Within DFT-r2SCAN, BaIr2Ga2 [Fddd] is found to have an unsigned quadrupole coupling constant (QCC) of Ga of 56.1 MHz and a highest NQR transition frequency for Ga of 30.7 MHz.